DFT results

Compound, Space group, Case, Theory, Result
RuPdGe2Si2, R-3m, in the RuNiGe2Si2 lattice, r²SCAN, mean distance to the nearest neighbour 2.436 Å; mean distance from the Pd site to its 8 nearest neighbours 2.451 Å
MnAg9Au2, P4/mmm, on the lattice of MnPd9Au2, GGA-PBEsol, mean distance to the nearest neighbour 2.739 Å; mean distance from the Ag site to its 12 nearest neighbours 2.759 Å